| compound | method | energy of cohesion [eV per atom] |
|---|---|---|
| wurtz-stannite GaCd2AgS4 | r²SCAN+rVV10 | 3.35 |
| B1 YbTe | r²SCAN | 3.98 |